Computed values

r2SCAN gives ZrCa6O8 [Fm-3m] a net magnetic moment of 0.00 μB/formula unit.
LDA predicts that Fe4IrNiSi2 [P-4m2] has a magnetic moment per formula unit of 8.21 μB.
r2SCAN gives TaWB [Cmcm] a net magnetic moment of 0.00 μB/formula unit.
r2SCAN predicts that Ni4MnPr [F-43m] (remark: 4f moments left out) has a magnetic moment of 5.8 μB/formula unit.
r2SCAN gives VGeO4 [I41md] (remark: other calculations of this phase find no net moment) a magnetic moment per formula unit of 1.00 μB.
optB86b-vdW gives EuLiPSe4 [Ama2] (remark: in its own antiferromagnetic order) a total magnetic moment of 0.00 μB/formula unit.
r2SCAN predicts that ScAm(BO3)2 [R-3] has a magnetic moment per formula unit of 6.0 μB.
PBEsol gives Ni4ZnO8 [R-3m] (remark: other calculations of this phase find no net moment) a magnetic moment per formula unit of 1.68 μB.
vdW-DF-cx predicts that WCrSr2O6 double perovskite [I4/m] (remark: other calculations of this phase find no net moment) has a net magnetic moment of 2.0 μB/formula unit.
r2SCAN predicts that CsCl-type LaCd [Pm-3m] has a total magnetic moment per formula unit of 0.45 μB.
HISS gives Co3MoCr2Ta6 [Immm] (remark: another spin order may be lower) a total magnetic moment per formula unit of 3.43 μB.
PBEsol predicts that MnFeAu4Zn2 [P4/mmm] (remark: another spin order may be lower) has a total spin moment per formula unit of 6.85 μB.